compound, space group, case, functional, remark, result, experimental value
Ti4NbIr, C2/m, 193Ir Mössbauer spectrum, r2SCAN meta-GGA, -, Ir isomer shift relative to Ir metal 1.94 mm/s, -
Zr2TiSe3Te3, Cm, "sheet, 1 layer", rVV10, -, cleaving energy 0.41 J m-2, -
RbPrS2, "R-3m, rhombohedral", -, r²SCAN+rVV10, without LO-TO splitting, top zone-centre optical mode 259 cm-1, -
Mg(0001) with a Mn2Au(110) overlayer, -, -, r²SCAN+rVV10, -, work of separation W_sep 2.04 J m-2; shortest distance across the interface 2.64 Å; ΔΦ (Mn2Au relative to Mg) 0.788 eV, -
MgGe2VO6, "P21/c, monoclinic", -, r²SCAN+U, -, highest spin moment in any atom-centred sphere 2.20 μ_B; stabilization energy of the best altermagnetic state over the best competing magnetic state -0.8 meV per magnetic atom, -
vertical HfSe2/PtTeSe heterostructure of monolayers, -, -, r²SCAN+rVV10 with HSE06 band edges, this method failed a lab check: barrier for holes, valence-band offset (PtTeSe minus HfSe2) 0.222 eV, -
Ag4Ni3O8, C2/m, -, r²SCAN+U+rVV10, -, magnetization M 0.00 μ_B/atom, -
Sn2TeSe, R3m, "(0001) surface, ending in Se over Sn", r²SCAN+rVV10, -, work function 5.71 eV, -
barium borophosphate(10-10) surface, "P3121, trigonal", "half a layer of O termination above half a layer of O and BaP, from the bulk band edges", HSE06 hybrid DFT, -, E_vac − E_VBM 8.02 eV, -
Li2CuW2O8(101) surface, "P-1, triclinic", Li termination above O and O, r2SCAN meta-GGA, -, isotropic part of the surface stress tensor (positive for tension) 0.3 N/m, -
SrCa3S4, Cmmm, holes, HSE06 + spin-orbit coupling, -, "Seebeck coefficient (1e+18 cm⁻³ doping, 900 K) 706 μV K⁻¹; Seebeck coefficient (1e+19 cm⁻³ doping, 900 K) 508 μV K⁻¹; Seebeck coefficient (1e+20 cm⁻³ doping, 900 K) 315 μV K⁻¹; Seebeck coefficient (1e+21 cm⁻³ doping, 900 K) 145 μV K⁻¹", -
Zr4PdAu, I422, -, HSE06 hybrid DFT, -, electronic density of states near the Fermi level (within about 0.2 eV) 0.705 states/eV per atom; elastic stiffness constant C11 178.0 GPa; elastic stiffness constant C12 124.6 GPa; elastic stiffness constant C13 92.56 GPa; elastic stiffness constant C33 206.5 GPa; elastic stiffness constant C44 34.65 GPa, -
titanium monosulfide, "P-6m2, hexagonal", n-type carriers, HSE06 + spin-orbit coupling, -, "Seebeck coefficient (1e+18 cm⁻³ doping, 600 K) 20 μV K⁻¹; Seebeck coefficient (1e+19 cm⁻³ doping, 600 K) 20 μV K⁻¹; Seebeck coefficient (1e+20 cm⁻³ doping, 600 K) 16 μV K⁻¹; Seebeck coefficient (1e+21 cm⁻³ doping, 600 K) -14 μV K⁻¹", -
Ca4Ga5As, "Immm, orthorhombic", -, r2SCAN meta-GGA, -, formation energy from the elements -0.57 eV atom⁻¹, -
BaAg2Sn2, "I4/mmm, tetragonal", -, r2SCAN meta-GGA, -, mass per unit volume 7.24 g/cm3; energy relative to competing phases -13 meV per atom; Fermi-level density of states 0.35 per eV per atom, "density 7.47 g/cm³ (ThCr2Si2 type, X-ray density, X-ray diffraction)"
CaCdGe, P-62m, electrons, r²SCAN + spin-orbit coupling, "The undoped crystal's own electrons and holes change the coefficient by 10 μV/K or more up to 10²⁰ per cm³ at 300 K, up to 10²⁰ at 600 K and up to 10²⁰ at 900 K, and the second set's often at heavier doping and lower temperature too. Those values hang on the overlap, and on giving electrons and holes the same relaxation time. r2SCAN can close a real gap. HSE06 gives these bands no gap", "Seebeck coefficient (1e+18 cm⁻³ doping, 600 K) -66 μV K⁻¹; Seebeck coefficient (1e+19 cm⁻³ doping, 600 K) -69 μV K⁻¹; Seebeck coefficient (1e+20 cm⁻³ doping, 600 K) -99 μV K⁻¹; Seebeck coefficient (1e+21 cm⁻³ doping, 600 K) -84 μV K⁻¹", -
NiIrSb, "P4/nmm, tetragonal", -, r2SCAN meta-GGA, -, minimum Ni–Sb interatomic distance 2.52 Å; minimum Ir–Sb interatomic distance 2.55 Å, -
Eu2Ni12P7, "P-6, hexagonal", 151Eu Mössbauer resonance, r2SCAN meta-GGA, -, average isomer shift relative to EuF3 -5.9 mm/s, -
Cd2SbBr, I-42d, -, r²SCAN+rVV10, -, E_hull 77 meV per atom; cohesive energy per atom 2.09 eV atom⁻¹; mass per unit volume 5.19 g/cm3; energy of formation including the spin-orbit interaction -0.354 eV atom⁻¹, -
WS2(0001) with a Cu3TaS4(110) overlayer, -, -, r²SCAN+rVV10, -, work of separation W_sep 0.38 J m-2; shortest distance across the interface 2.20 Å; interfacial dipole shift 0.46 eV, -
Li2TiSiO5, P4/nmm, holes, r²SCAN + spin-orbit coupling, -, "Seebeck coefficient (1e+18 cm⁻³ doping, 300 K) 560 μV K⁻¹; Seebeck coefficient (1e+19 cm⁻³ doping, 300 K) 363 μV K⁻¹; Seebeck coefficient (1e+20 cm⁻³ doping, 300 K) 176 μV K⁻¹; Seebeck coefficient (1e+21 cm⁻³ doping, 300 K) 54 μV K⁻¹", -
Ti5Rh3, "P4/mmm, tetragonal", -, r2SCAN meta-GGA, -, formation energy from the elements -0.69 eV atom⁻¹, -
CuMgO2, "I41/amd, tetragonal", -, r²SCAN+U, -, largest atomic magnetic moment 0.69 μ_B; saturation magnetization 0.00 T; energy of the lowest non-ferromagnetic order relative to the ferromagnetic state -4.1 meV per magnetic atom, -
Ti2Ni9Ga, "P4/mmm, tetragonal", -, r2SCAN meta-GGA, -, saturation magnetization 0.046 T; Fermi-level spin polarization -70 %, -